Computed values

- palladium (111) coating on magnesium titanate (0001): r²SCAN+rVV10 equilibrium interfacial distance d0 2.16 Å
- F12RuTl6 (P-1): DFT (r2SCAN) site-resolved magnetic moment (Ru) 1.13 μ_B
- Al3NiRh2 (P4/mmm): DFT (r2SCAN) Ni 3d partial density of states at the Fermi level per eV per Ni atom 0.74, Rh 4d partial density of states at the Fermi level per eV per Rh atom 0.49, Al 3p partial density of states at the Fermi level per eV per Al atom 0.21
- Gd3InO6 (Ia-3): DFT (r2SCAN) bulk modulus B 144 GPa
- As2BFeO6 (C2/c), calculated at 300 K: r²SCAN+U+rVV10 median group velocity of heat-carrying phonons along the direction of highest thermal conductivity 2.0 km s⁻¹, median phonon lifetime (heat-carrying modes, κ_max direction) 5.2 ps
- Ge2MgTm2 (P4/mbm): DFT (r2SCAN) bulk modulus B 83 GPa
- MgHf3Mn2 (P4/mmm): DFT (r2SCAN) Mn NQCC (absolute value) 15.2 MHz, max. NQR freq. (Mn) 4.55 MHz
- TiVRhPt (Pmmm): RPA@r²SCAN energy of mixing ΔE_mix (reference states: V2RhPt and Ti2RhPt, both in space group P4/mmm) 32.07 meV atom⁻¹
- Ag5PtSc6 (Immm): DFT (r2SCAN) interband ε2 at 0.5 eV 81, interband ε2 at 0.75 eV 25, interband ε2 at 1 eV 13, interband ε2 at 1.25 eV 8.5, interband ε2 at 1.5 eV 8.4, interband ε2 at 2 eV 6.3
- BrCoTe (P21/m), fixed CoTeI cell: vdW-DF2 arithmetic mean of the Voigt and Reuss shear moduli 10.84 GPa, aggregate Young's modulus Y (VRH) 26.65 GPa, Poisson's ratio νH in the Hill approximation 0.229
- BaZnInGa2 (Imm2): DFT (r2SCAN) real permittivity ε′ at 633 nm -3.2, imaginary part of the dielectric constant at a wavelength of 633 nm 23
- AuBr2Cs (P4/nmm): DFT-PBEsol harmonic average of the effective mass of holes over crystal directions 1.159 m_0